First-principles data

crystal  space group  system  functional  remark  formation energy (EF = Eg/2) [eV]
Mg2ZnN2  I4/mmm, #139  N on the Zn site, assuming phase equilibrium with the bulk decomposition products  r2SCAN with HSE06 band edges  further charges may be stable  1.72
BaSi(PO4)2  C2/m  Si vacancy, in the growth that favours it most  r2SCAN with HSE06 band edges  further charges may be stable  4.11
cristobalite-type BAsO4  I-4, #82  substitutional Cl on the O site, in the growth regime where the defect forms most readily  r2SCAN with HSE06 band edges  -  2.61
SrCaNF  R3m, #160  substitutional Nd on the Ca site, in the growth regime where the defect forms most readily  r2SCAN with HSE06 band edges  -  -0.15
NaSmSe2  R-3m, #166  Se interstitial, in the growth regime where the defect forms most readily  r2SCAN+rVV10 with HSE06 band edges  further charges may be stable  1.65
beta-BeO  -  interstitial Cu, in the growth regime where the defect forms most readily  r2SCAN with HSE06 band edges  further charges may be stable  6.34
Cd3BeSe4  P-43m, #215  substitutional Er on the Cd site, in the growth regime where the defect forms most readily  r2SCAN+rVV10 with HSE06 band edges  -  0.71
MgZn3S4  I-42m, #121  substitutional N on the S site, in the growth regime where the defect forms most readily  r2SCAN with HSE06 band edges  further charges may be stable  1.64